We ran r2SCAN's bands fitted to HSE06's (with spin-orbit coupling) on Tl₂Ni₂O₇ (Imma, orthorhombic) and found that its SOC-included HSE06 gap of the input bands is 1.99 eV.
We ran r2SCAN's bands fitted to HSE06's (with spin-orbit coupling) on ZnGaAlO₄ (Imma, orthorhombic) and found that its SOC-included HSE06 gap of the input bands is 5.10 eV.
When Cs2MgSnCl6 (Fm-3m) (temperature: 600, bands: hse06, carriers: holes, doping: 19) is calculated with r2SCAN's bands fitted to HSE06's (with spin-orbit coupling), the SOC-included HSE06 gap of the input bands is 3.87 eV.
We ran r2SCAN's bands fitted to HSE06's (with spin-orbit coupling) on Sc2Au3Sb3 (Imm2) (temperature: 300, bands: hse06, carriers: holes, doping: 19) and found that its SOC-included HSE06 gap of the input bands is 0.22 eV.